Simulation summary

compound & space group & method & remark & result \\
\hline
NaFeSe2 & I-4m2 & MACE-MPA-0 (machine-learned potential) & not the ground state & elastic constant C11 44.92 GPa; elastic constant C12 22.72 GPa; elastic constant C13 28.94 GPa; elastic constant C33 45.87 GPa; elastic constant C44 -2.60 GPa \\
manganese tin arsenide Mn$_{3}$SnAs & P$\bar{4}$m2 & GGA-PBEsol & doubtful: the cell is unstable against strain in DFT & elastic constant C11 103.7 GPa; elastic constant C12 70.22 GPa; elastic constant C13 47.77 GPa; elastic constant C33 96.23 GPa; elastic constant C44 -54.52 GPa \\
Mg$_{7}$Si$_{4}$O$_{14}$(OH)$_{2}$ & C2 & rVV10 & in the model cell's axes, which needn't be the real crystal's & elastic constant C11 245 GPa; elastic constant C12 63.5 GPa; elastic constant C13 84.1 GPa; elastic constant C33 269 GPa; elastic constant C44 83.9 GPa; elastic constant C66 79.5 GPa \\
FeIr4Ge3 & P4/mmm & PET-OMat-S (machine-learned potential) & doubtful: the cell is unstable against strain in DFT & elastic constant C11 147.8 GPa; elastic constant C12 310.5 GPa; elastic constant C13 130.1 GPa; elastic constant C33 377.9 GPa; elastic constant C44 20.67 GPa \\
B$_{4}$C & Cm & r²SCAN0 & in the model cell's axes, which needn't be the real crystal's & elastic constant C11 544 GPa; elastic constant C12 100 GPa; elastic constant C13 94.6 GPa; elastic constant C33 603 GPa; elastic constant C44 226 GPa; elastic constant C66 208 GPa \\
barium magnesium aluminum germanide Ba$_{2}$Mg$_{3}$AlGe$_{4}$ & P$\bar{4}$m2 & MACE-MPA-0 (machine-learned potential) & - & elastic constant C11 74.32 GPa; elastic constant C12 25.65 GPa; elastic constant C13 37.08 GPa; elastic constant C33 67.57 GPa; elastic constant C44 -11.16 GPa \\
Sc-Hf-Fe compound Sc$_{2}$Hf$_{3}$Fe & P6$_{3}$/mmc & SevenNet-l3i5 (machine-learned potential) & - & elastic constant C11 136.1 GPa; elastic constant C12 73.88 GPa; elastic constant C13 55.42 GPa; elastic constant C33 133.5 GPa; elastic constant C44 -5.21 GPa \\
Zn-Ni-Au-Ga compound Zn$_{4}$NiAuGa$_{2}$ & P4/mmm & GGA-PBEsol & doubtful: the cell is unstable against strain in DFT & elastic constant C11 117.8 GPa; elastic constant C12 86.48 GPa; elastic constant C13 77.84 GPa; elastic constant C33 259.4 GPa; elastic constant C44 40.97 GPa \\
Ti-Mo-Pt-Al compound TiMo$_{2}$Pt$_{2}$Al$_{3}$ & P4mm & MACE-MPA-0 (machine-learned potential) & - & elastic constant C11 156.7 GPa; elastic constant C12 172.7 GPa; elastic constant C13 155.1 GPa; elastic constant C33 297.1 GPa; elastic constant C44 69.15 GPa \\
CFN & P4/nmm & PET-MAD-S 1.6+D3(BJ) (machine-learned potential) & - & elastic constant C11 11.04 GPa; elastic constant C12 7.53 GPa; elastic constant C13 -1.10 GPa; elastic constant C33 24.14 GPa; elastic constant C44 -0.66 GPa \\
Mg-Pt-Ga compound MgPt$_{2}$Ga & Fm$\bar{3}$m & PET-OMat-S (machine-learned potential) & doubtful: the cell is unstable against strain in DFT & elastic constant C11 109.5 GPa; elastic constant C12 165.2 GPa; elastic constant C44 66.97 GPa \\
NH$_{4}$Cl & P$\bar{4}$3m & r²SCAN & - & elastic constant C11 45.9 GPa; elastic constant C33 45.9 GPa; elastic constant C44 13.6 GPa \\
Pb2Lu2O5 & P4/mmm & SOGGA & doubtful: the cell is unstable against strain in DFT & elastic constant C11 112.8 GPa; elastic constant C12 196.1 GPa; elastic constant C13 77.66 GPa; elastic constant C33 130.0 GPa; elastic constant C44 22.22 GPa \\